First-principles data

crystal	symmetry	system	method	N adsorption energy from a machine-learned potential (structure relaxed with the same potential) [eV]	O adsorption energy from a machine-learned potential (structure relaxed with the same potential) [eV]	ΔE_ads(N*) − ΔE_ads(O*) (MLFF energies, MLFF-optimised structures) [eV]
Rh2Ir2Be3	I4/mmm, tetragonal	(103)-oriented surface	PET-MAD, on a structure that it relaxed and DFT didn't	-0.98	-1.28	0.30